Calculated properties

Compound; Symmetry; Theory; Result; measured
Hf2TiIr5B2; No. 127; DFT (PBE); "D_calc 16.36 g cm⁻³; E_coh per atom 7.55 eV/atom; DOS at EF 0.38 per eV per atom"; -
YCuS2; No. 14; r²SCAN+D4; "D_calc 4.90 g cm⁻³; E_compound − E_competing phases -18 meV/atom"; -
GdRh6SnB2; No. 123; DFT (r2SCAN); "D_calc 10.61 g cm⁻³; E_coh per atom 5.84 eV/atom; DOS at EF 0.49 per eV per atom"; -
CsRbO; Pnma; r²SCAN+rVV10; "D_calc 4.29 g cm⁻³; E_compound − E_competing phases 39 meV/atom; E_coh per atom 2.61 eV/atom"; -
LuAuSn; F-43m; DFT (PBE); "D_calc 11.03 g cm⁻³; E_compound − E_competing phases -117 meV/atom; E_coh per atom 4.25 eV/atom; DOS at EF 0.07 per eV per atom"; -
ZrMnNi2; No. 225; DFT (r2SCAN); "D_calc 7.57 g cm⁻³; E_compound − E_competing phases 63 meV/atom; E_coh per atom 4.87 eV/atom; DOS at EF 0.87 per eV per atom"; -
FeBe3; No. 221; DFT (r2SCAN); "D_calc 4.03 g cm⁻³; E_coh per atom 4.18 eV/atom; DOS at EF 0.191 per eV per atom"; -
rock-salt CoO; Fm-3m; r²SCAN+rVV10; "D_calc 6.64 g cm⁻³; E_compound − E_competing phases 119 meV/atom; E_coh per atom 5.03 eV/atom"; density = 6.44 g/cm³ (rock salt, 303 K, X-ray density), cohesive energy = 911.8 kJ/mol (298 K)
Ca3Sc5Al4; No. 123; DFT (r2SCAN); "D_calc 2.54 g cm⁻³; E_compound − E_competing phases 75 meV/atom; E_coh per atom 3.65 eV/atom; DOS at EF 0.50 per eV per atom"; -
Li2Cr2O7; No. 5; r²SCAN+rVV10; "D_calc 2.87 g cm⁻³; E_compound − E_competing phases 22 meV/atom; E_coh per atom 4.77 eV/atom"; -
TaCo2Os; No. 123; DFT (r2SCAN); "D_calc 15.33 g cm⁻³; E_coh per atom 6.51 eV/atom; DOS at EF 0.49 per eV per atom"; -
ScAu2Si2; No. 139; DFT (r2SCAN); "D_calc 9.36 g cm⁻³; E_compound − E_competing phases 126 meV/atom; E_coh per atom 4.44 eV/atom; DOS at EF 0.25 per eV per atom"; -
MoPd3; I4/mmm; DFT (PBEsol); "D_calc 11.88 g cm⁻³; mean nearest-neighbour distance 2.706 angstrom; lattice constant a 3.827 angstrom; cell length c 7.926 angstrom; mean bond length between the Mo site and its 12 nearest neighbours 2.738 angstrom"; -
CoIr2Al3; P-3m1; DFT (PBEsol); "D_calc 11.35 g cm⁻³; mean nearest-neighbour distance 2.515 angstrom; lattice constant a 4.161 angstrom; cell length c 5.116 angstrom; mean bond length at the Co site for 8-fold coordination 2.541 angstrom; mean bond length at the Ir site for 8-fold coordination 2.557 angstrom"; -
hcp Zn; -; DFT (PBEsol); "D_calc 7.562 g cm⁻³; mean nearest-neighbour distance 2.582 angstrom; lattice constant a 2.582 angstrom; cell length c 4.974 angstrom; mean bond length between the Zn site and its 12 nearest neighbours 2.741 angstrom"; density = 7.144 g/cm³ (polycrystal, 296 K, pure, soft, cast), a = 2.66, c = 4.94 Å (hcp, 298 K)
HfIrGe; No. 62; DFT (r2SCAN); "D_calc 14.94 g cm⁻³; E_compound − E_competing phases -85 meV/atom; E_coh per atom 6.68 eV/atom; DOS at EF 0.58 per eV per atom"; -
In5SbAs4; No. 8; DFT (PBE); "D_calc 5.349 g cm⁻³; mean nearest-neighbour distance 2.696 angstrom; lattice constant a 14.72 angstrom; length of lattice vector b 4.442 angstrom; cell length c 10.87 angstrom; β (conventional cell) 119.5 deg"; -
CsRbPa2S6; No. 11; r²SCAN+rVV10; "D_calc 4.85 g cm⁻³; E_compound − E_competing phases 47 meV/atom; E_coh per atom 5.16 eV/atom"; -
YMn2Ge2; No. 139; DFT (r2SCAN); "D_calc 6.32 g cm⁻³; E_coh per atom 4.25 eV/atom"; density = 6.63 g/cm³ (ThCr2Si2 type, powder, 293 K, from lattice constants, neutron diffraction)
NbIBr3; No. 71; r²SCAN+rVV10; "D_calc 4.93 g cm⁻³; E_compound − E_competing phases 4 meV/atom; E_coh per atom 3.48 eV/atom"; -
Li2MnSnS4; No. 7; DFT (PBE); "D_calc 2.93 g cm⁻³; E_compound − E_competing phases -6 meV/atom; E_coh per atom 3.67 eV/atom"; density = 2.981 g/cm³ (β, monoclinic, calculated from X-ray cell)
SrCaZn2Pb2; No. 156; DFT (r2SCAN); "D_calc 7.04 g cm⁻³; E_compound − E_competing phases 12 meV/atom; E_coh per atom 2.57 eV/atom; DOS at EF 0.11 per eV per atom"; -
TaSbO4; No. 15; DFT (PBE); "D_calc 7.18 g cm⁻³; E_compound − E_competing phases -28 meV/atom; E_coh per atom 6.10 eV/atom"; TaSbO4 (stibiotantalite, Pna21): density = 7.46 g/cm³
MnSb2F12; No. 2; r²SCAN+U+rVV10; "D_calc 4.38 g cm⁻³; E_compound − E_competing phases -62 meV/atom"; -